According to HSE06, the (210) surface of BaSi2O5 (Pnma) (ending in half a plane of O over O and Ba, from the bulk band edges) has a surface ionization potential of 8.1 eV.
According to HISS, a 2D form of Mn3PtS8 (R-3m, rhombohedral) (2 layers) has a surface ionization potential of 6.5 eV.
According to r2SCAN, the (112) surface of CaPdF4 (I4/mcm) (ending in F over 2 F, from the bulk band edges) has a surface ionization potential of 6.2 eV.
At the HISS+SOC level, a (11-20) slab of Pb3CdS2Se2 (R-3m, rhombohedral) (8.3 Å film) shows a surface ionization potential of 5.5 eV.
At the r2SCAN level, the (131) surface of LiLa4GaO8 (Cmmm) shows a surface ionization potential of 5.7 eV.
At the HSE06+D3 level, a 2D form of MgPb2I6 (C2/m, monoclinic) (3 layers) shows a surface ionization potential of 6.6 eV.
At the r2SCAN level, a (101) slab of NaUO2(BO3) (Pbcm, orthorhombic) (outermost layer 2 O (out of NaO3), subsurface O (out of OB), B (out of OB), NaO (out of NaO3) and U, from the bulk band edges) shows a surface ionization potential of 7.2 eV.
At the r2SCAN level, a (010) slab of BiRuS (Pc, monoclinic) shows a surface ionization potential of 4.3 eV.
According to HSE06, a (001) slab of SrY2O4 (Cmcm, orthorhombic) (outermost layer O, subsurface Y, from the bulk band edges) has a surface ionization potential of 6.2 eV.
According to r2SCAN, a (100) slab of CaFe2O4-type SrIn2O4 has a surface ionization potential of 3.8 eV.
At the r2SCAN level, a (100) slab of Ba2Ge (Pnma, orthorhombic) (outermost layer Ba, subsurface Ba and 2 Ge, from the bulk band edges) (remark: The ionisation energy lies outside the usual range, so it may be wrong) shows a surface ionization potential of 1.8 eV.
At the r2SCAN level, a (001) slab of BaTi2O5 (Pnma, orthorhombic) (outermost layer O, subsurface Ba, from the bulk band edges) shows a surface ionization potential of 6.5 eV.
According to r2SCAN+rVV10, the (102) surface of CuAuAl2Te4 (I-4) (ending in Te over CuAuAl2Te3, from the bulk band edges) has a surface ionization potential of 5.0 eV.
At the r2SCAN+rVV10 level, the (11-20) surface of Rb4SrI6 (R-3c) shows a surface ionization potential of 5.8 eV.
At the HSE06 level, a (100) slab of InAlSb2 (P-4m2, tetragonal) (outermost layer InSb, subsurface AlSb, from the bulk band edges) shows a surface ionization potential of 4.9 eV.
According to r2SCAN, the (10-12) surface of CaSnTeO6 (P-31c) (ending in 2 O over O, from the bulk band edges) has a surface ionization potential of 7.9 eV.
According to HSE06, a (001) slab of C12H10N2O4SZn (C2/c, monoclinic) (outermost layer H, subsurface C, from the bulk band edges) has a surface ionization potential of 6.3 eV.
According to r2SCAN+U, a (10-1) slab of tokyoite (Ba2MnV2O8(OH)) (outermost layer BaO2, subsurface 2 V, from the bulk band edges) has a surface ionization potential of 5.6 eV.
At the HSE06 level, a (001) slab of ZnMnSiO4 (Cmcm, orthorhombic) (outermost layer half a layer of Mn, subsurface O, from the bulk band edges) shows a surface ionization potential of 6.2 eV.
At the PBEsol level, the (11-20) surface of RbSnInCl6 (P312) (3.5 Å film) shows a surface ionization potential of 6.6 eV.
According to r2SCAN, a (11-20) slab of delafossite CuAlO2 (R-3m, rhombohedral) (7.1 Å film) has a surface ionization potential of 4.6 eV.
At the HSE06 level, a (110) slab of K3NbSe2Te2 (Fmm2, orthorhombic) (20.2 Å film) shows a surface ionization potential of 5.6 eV.
According to r2SCAN, a (001) slab of RbNdW2O8 (C2/c, monoclinic) (outermost layer O, subsurface O and O, from the bulk band edges) (remark: 4f levels left out) has a surface ionization potential of 7.5 eV.
According to r2SCAN, a slab cut parallel to the (010) plane of HgGa2Se2 (about 9 Å thick ({11-20} on the underlying hexagonal axes), with Te for the outermost Se) has an ionization potential of 4.9 eV.
According to r2SCAN, a (211) slab of Cu2ScO4 (I4_1/a, tetragonal) (outermost layer O, subsurface O and ScO, from the bulk band edges) has a surface ionization potential of 5.6 eV.
At the HSE06 level, the (001) surface of K3NbS4 (Pnma) (ending in S over 2 K, from the bulk band edges) shows a surface ionization potential of 4.5 eV.
At the r2SCAN level, a (110) slab of Zn2SnGeAs4 (I-4, tetragonal) (outermost layer ZnSnAs2, subsurface As, from the bulk band edges) shows a surface ionization potential of 5.0 eV.
At the r2SCAN level, a (211) slab of BiCu2O4 (I4_1/a, tetragonal) (outermost layer O, subsurface Cu, from the bulk band edges) shows a surface ionization potential of 5.7 eV.
According to r2SCAN, a (11-21) slab of LiEu4(CN2)3I3 (P6_3/mmc, hexagonal) (outermost layer N, subsurface I, from the bulk band edges) has a surface ionization potential of 2.9 eV.
At the HSE06 level, a (101) slab of BaLaCuTe3 (Pnma, orthorhombic) (outermost layer Cu, subsurface Te and Te, from the bulk band edges) shows a surface ionization potential of 5.6 eV.
At the HSE06 level, a (100) slab of ZnC4N2S4O8F12 (P2_1/c, monoclinic) (outermost layer F, subsurface F, from the bulk band edges) shows a surface ionization potential of 9.3 eV.
According to LDA, a (11-20) slab of InGa2B2P5 (R3m, rhombohedral) (5.4 Å film) (remark: doubtful: the cells may differ in a second way, such as a distortion that only some of them made, so their differences needn't come from the stated change) has a surface ionization potential of 4.8 eV.